First-principles data

Crystal, Space group, Method, Remark, Result
BiGaO3(010) (Pcca) contacted by MoO2(010) (P21/c), -, r2SCAN+rVV10 with HSE06 band edges, this method failed a lab check: a barrier's change between two metals on one substrate, n-type SBH 2.26 eV; p-type SBH 0.680 eV
AuSrBa, C2/m, r2SCAN+rVV10, -, volume per atom 45.1 Å3/atom
W3RbCl9, P-3, r2SCAN+U shifted to the HSE06 gap, -, calculated E_onset − E_g 0.14 eV; photon energy at which the direct absorption coefficient reaches 10 μm⁻¹ 2.26 eV; direct optical absorption coefficient α at λ = 589 nm 4.3 per μm; η_max of an ideal 0.5 μm thick solar cell (direct transitions only) 26.0 %
PuCdRbS3, P21/m, HSE06, -, "calculated smallest direct band-gap energy E_g,dir 2.07 eV"